[DD-RSH-CAM with spin-orbit coupling] rhombohedral radium titanium oxide (RaTiO3) [R3m, no. 160]: theoretical minimum direct energy gap less the fundamental gap with the dielectric-dependent range-separated hybrid DD-RSH-CAM = 0.05 eV